Computed values

Compound & Symmetry & Case & Theory & Remark & Result \\
\hline
trigonal CsAgPdBr6 & P312, #149 & - & r²SCAN+rVV10 & - & energy above hull 107 meV/atom; cohesive energy 2.60 eV/atom; density 4.18 g/cm³ \\
SrMgSn & Pnma & - & r²SCAN+SOC & The undoped crystal's own electrons and holes change the coefficient by 10 μV/K or more up to 10¹⁹ per cm³ at 300 K, up to 10²⁰ at 600 K and up to 10²⁰ at 900 K, and the second set's often at heavier doping and lower temperature too. Those values, of which some even have their sign reversed, hang on the overlap, and on giving electrons and holes the same relaxation time. r2SCAN can close a real gap. HSE06 gives these bands no gap & undoped conductivity over relaxation time (300 K) 2.8 ×10¹⁸ per Ω m s; undoped conductivity over relaxation time (600 K) 6.0 ×10¹⁸ per Ω m s; undoped conductivity over relaxation time (900 K) 10 ×10¹⁸ per Ω m s \\
triclinic Na2BSO4F3 & P-1, #2 & - & r2SCAN & - & field gradient Vzz (B) -0.25 ×10²¹ V/m²; field gradient's asymmetry (B) 0.28; quadrupole coupling size (B) 0.247 MHz; highest NQR line (B) 0.125 MHz; field gradient Vzz (S) 5.19 ×10²¹ V/m²; field gradient's asymmetry (S) 0.10 \\
tetragonal MgPt4Pd4 & I4/mmm, #139 & neutral Pt-on-Pd antisite, 27-atom host supercell, chemical potentials taken from the elemental phases & r2SCAN & - & defect formation energy -0.1 eV \\
LaCu3Sb2 & Cmcm & - & r²SCAN+rVV10 & - & net moment 0.0 μB per atom \\
MgCdGe2P4 & I-4 & at 300 K & r2SCAN & - & median free path (heat carriers) 290 nm; median speed (heat carriers) 2.7 km/s; median lifetime (heat carriers) 85 ps \\
tetragonal Ruddlesden-Popper Sr3Hf2O7 & - & conduction-band electrons & HSE06+SOC & - & Seebeck coefficient at 600 K (doping 1e+18 per cm³) -541 μV/K; Seebeck coefficient at 600 K (doping 1e+19 per cm³) -343 μV/K; Seebeck coefficient at 600 K (doping 1e+20 per cm³) -150 μV/K; Seebeck coefficient at 600 K (doping 1e+21 per cm³) -62 μV/K \\
CsKLa2O4 & P-6m2 & - & DD-RSH-CAM & - & calculated smallest direct gap 5.785 eV \\